| formula | space group | observed | functional | bulk modulus B [GPa] |
|---|---|---|---|---|
| I6 Sb2 Sc6 Te1 | P-3m1 | - | r2SCAN | 19 |
| N1 Ta1 Ti1 | P3m1 | - | r2SCAN | 249 |
| Ti3V2Zn | P4/mmm | - | r2SCAN | 121 |
| Al1 Si1 Sr1 Zn2 | Imm2 | - | HSE06 | 62 |
| Ag1 Mg1 Rh1 Y1 | F-43m | - | r2SCAN | 92 |
| Ca1 Hf2 P3 | P-3m1 | - | r2SCAN | 106 |
| Co1 O6 Rh1 Sr1 | P1 | - | r2SCAN+U | 108 |
| Co1 Ge1 Ni1 | Pnma | - | r2SCAN | 178 |
| Al1 Au1 O5 Y2 | P-6m2 | - | r2SCAN | 154 |
| C15H8Br2N2 | P-1 | - | r2SCAN+rVV10 | 10 |
| Ag1 Ge1 In1 S4 | I-4 | - | r2SCAN | 35 |
| LaZr2Ni9 | R-3m | - | r2SCAN | 166 |
| C20H16Cl4Cu4P4 | P-1 | - | rVV10 | 14 |
| KCl (muriate of potash) | - | bulk modulus = 17.4 GPa (NaCl structure, 298 K, adiabatic) | revPBE | 13 |
| C12H8FN3 | P-1 | - | r2SCAN+rVV10 | 14 |
| C1 Si1 W3 | Cmcm | - | PET-OMAD-S (machine-learned potential) | 267 |
| Co1 Fe2 Ga1 In3 O10 | R3m | - | r2SCAN+U | 184 |
| KEr2CuSe4 | Cmcm | - | r2SCAN | 51 |
| Rb2SnO2 | P212121 | - | r2SCAN+rVV10 | 26 |
| Au2 La1 Mg1 Zn2 | C2/m | - | SevenNet-l3i5 (machine-learned potential) | 75 |
| Al5 Ga1 In1 P7 | R3m | - | HSE06 | 87 |
| Cu4 La3 Ni2 | C2/m | - | r2SCAN | 77 |
| Nb4MoGe3 | I4/mcm | - | r2SCAN | 201 |
| Ba1 H2 Ni3 O10 V2 | R-3m | - | r2SCAN+U | 102 |
| Ca5In4Sn | P4/mmm | - | r2SCAN | 38 |
| La2 Se5 Sn1 | Pbam | - | r2SCAN+rVV10 | 71 |
| Pt2 Rh1 | I4/mmm | - | r2SCAN | 251 |
| Au1 In4 Pt2 | R-3m | - | r2SCAN | 99 |
| Cd1 Pb2 S4 Sn1 | P4/mmm | - | PET-MAD-S 1.6 (machine-learned potential) | 60 |
| tetragonal lithium manganese dioxide | - | - | r2SCAN+U | 113 |
| GdNi4Al | Cmmm | - | r2SCAN | 149 |
| Ga1 Li2 Pt1 | F-43m | - | r2SCAN | 92 |